| Compound | Symmetry | Method | Result |
|---|---|---|---|
| AlAu2 | Fm-3m | EAM (force field) | unit cell volume 224.5 Å³; number of formula units Z 4 |
| Zr3Sr2BaO9 | Cmmm | WC | unit cell volume (Z = 2) 428.5 Å³; volume per atom 14.28 Å³ |
| AuPdO2 | P2/m | TM | unit cell volume 55.11 Å³; number of atoms in the cell 4 |
| Cr2BO3F3 | P2/c | r²SCAN+U | unit cell volume 172.6 Å³; number of atoms in the cell 18 |
| Mn7O12 | C2/m | DFT-r2SCAN | unit cell volume 413.4 Å³; number of atoms in the cell 38 |
| Bi5SbTe9 | Cm | r²SCAN+D3(BJ) | unit cell volume 1040 Å³; number of formula units Z 2 |
| V2MgO2F8 | C2/m | HSE06+D3(BJ) | unit cell volume (Z = 2) 364.2 Å³ |
| WZnBa2S6 | Fm-3m | DFT-r2SCAN | unit cell volume 910.8 Å³; number of formula units Z 4 |
| PtRhNiHf | Pmmm | DFT-r2SCAN | unit cell volume (4 atoms) 58.60 Å³; volume per atom 14.65 Å³ |
| AgKC2 | P4/mmm | DFT-PBEsol | unit cell volume 93.92 Å³; number of formula units Z 1; volume per atom 23.48 Å³ |
| CaO2 | Cmcm | DFT-HSE06 | unit cell volume (12 atoms) 170.8 Å³ |
| TiTaAl4 | Amm2 | PET-OMat-S (machine-learned potential) | unit cell volume 192.3 Å³; number of atoms in the cell 12 |